First-principles data

## ZrTiPdIn in P4mm
r2SCAN results
distance to the convex hull: 105 meV atom⁻¹
energy of cohesion: 4.65 eV per atom
N(E_F): 0.75 per eV per atom
bare linear specific-heat coefficient γ_b: 7.12 mJ/(mol K²)
calculated density: 7.99 g/cm³

## Zr2UK2Te6 in #12
r2SCAN+rVV10 results
distance to the convex hull: 25 meV atom⁻¹
energy of cohesion: 4.32 eV per atom
N(E_F): 0.34 per eV per atom
bare linear specific-heat coefficient γ_b: 8.9 mJ/(mol K²)
calculated density: 5.43 g/cm³
formation energy per atom including spin-orbit coupling: -1.145 eV per atom

## Zr3TiSn2 in Ibam
r2SCAN results
distance to the convex hull: 34 meV atom⁻¹
energy of cohesion: 5.24 eV per atom
N(E_F): 0.58 per eV per atom
bare linear specific-heat coefficient γ_b: 8.28 mJ/(mol K²)
calculated density: 7.00 g/cm³
formation energy per atom including spin-orbit coupling: -0.528 eV per atom

## ZnV2CrN in #123
PBEsol+DMFT results
electronic specific heat coefficient: 23.975 mJ/(mol K²)

## Mg4Te3S in #25
r2SCAN+rVV10 results
S_vib at 50 K: 44.8 J/(mol K)
S_vib at 100 K: 106.4 J/(mol K)
S_vib at 200 K: 208.0 J/(mol K)
S_vib at 298 K: 278.4 J/(mol K)
S_vib at 600 K: 412.0 J/(mol K)
S_vib at 1000 K: 512.8 J/(mol K)

## AlGa6In in #38
r2SCAN results
distance to the convex hull: 139 meV atom⁻¹
energy of cohesion: 2.74 eV per atom
N(E_F): 0.43 per eV per atom
bare linear specific-heat coefficient γ_b: 8.08 mJ/(mol K²)
calculated density: 6.11 g/cm³

## Al2NiSc in #63
r2SCAN results
S_vib at 50 K: 3.6 J/(mol K)
S_vib at 100 K: 22.0 J/(mol K)
S_vib at 200 K: 65.2 J/(mol K)
S_vib at 298 K: 98.8 J/(mol K)
S_vib at 600 K: 164.0 J/(mol K)
S_vib at 1000 K: 214.0 J/(mol K)

## NbInO3 in #148
r2SCAN+rVV10 results
C_v(50 K): 29.0 J/(mol K)
C_v(100 K): 51.5 J/(mol K)
C_v(200 K): 82.5 J/(mol K)
C_v(298 K): 99.0 J/(mol K)
C_v(600 K): 116.5 J/(mol K)
C_v(1000 K): 121.5 J/(mol K)

## Ga6CuBa in #123
r2SCAN results
distance to the convex hull: 2 meV atom⁻¹
energy of cohesion: 3.22 eV per atom
N(E_F): 0.24 per eV per atom
bare linear specific-heat coefficient γ_b: 4.56 mJ/(mol K²)
calculated density: 6.52 g/cm³

## AlZn3Au4Y2 in #115
r2SCAN results
distance to the convex hull: 56 meV atom⁻¹
energy of cohesion: 3.60 eV per atom
N(E_F): 0.47 per eV per atom
bare linear specific-heat coefficient γ_b: 11.0 mJ/(mol K²)
calculated density: 10.2 g/cm³
formation energy per atom including spin-orbit coupling: -0.627 eV per atom

## AlMgCaBa in #216
r2SCAN results
distance to the convex hull: 102 meV atom⁻¹
energy of cohesion: 2.44 eV per atom
N(E_F): 0.77 per eV per atom
bare linear specific-heat coefficient γ_b: 7.28 mJ/(mol K²)
calculated density: 2.87 g/cm³

## Ti2Te3 in #148
r2SCAN+rVV10 results
distance to the convex hull: 4 meV atom⁻¹
energy of cohesion: 4.33 eV per atom
N(E_F): 0.49 per eV per atom
bare linear specific-heat coefficient γ_b: 5.80 mJ/(mol K²)
calculated density: 6.32 g/cm³
formation energy per atom including spin-orbit coupling: -0.859 eV per atom

## a-Fe80B10Co10
r2SCAN results
remark: a learned potential made the glass
vibrational contribution to the entropy at 300 K: 3.27 k_B per atom
zero-point energy per atom: 42.5 meV atom⁻¹

## RbKHg2As2 in P-3m1
r2SCAN+rVV10 results
S_vib at 50 K: 62.4 J/(mol K)
S_vib at 100 K: 136.8 J/(mol K)
S_vib at 200 K: 231.0 J/(mol K)
S_vib at 298 K: 288.6 J/(mol K)
S_vib at 600 K: 391.8 J/(mol K)
S_vib at 1000 K: 468.0 J/(mol K)

## Y3Pd2Al in P4/mmm
PBEsol+DMFT results
electronic specific heat coefficient: 8.832 mJ/(mol K²)

## LaNiSn3 in Cmmm
r2SCAN results
distance to the convex hull: 0.0 meV atom⁻¹
energy of cohesion: 4.26 eV per atom
N(E_F): 0.31 per eV per atom
bare linear specific-heat coefficient γ_b: 3.65 mJ/(mol K²)
calculated density: 7.53 g/cm³
formation energy per atom including spin-orbit coupling: -0.586 eV per atom